We ran r²SCAN on Ag5 Ge2 O6 [P-31m, trigonal] and found that its Ag 4d orbital occupancy per atom is 9.8, its Ag 4d-band center vs. EF (occupied states) is -4.20 eV, its Ge 4s orbital occupancy per atom is 0.7, its Ge 4s-band center vs. EF (occupied states) is -9.26 eV, its Ge 4p orbital occupancy per atom is 1.0 and its Ge 4p-band center vs. EF (occupied states) is -6.17 eV.
When C4H12I5N [C2/c] is calculated with r²SCAN+rVV10, the I 5p orbital occupancy per atom is 5.1 and the occupied I 5p band center relative to the valence band maximum is -1.51 eV.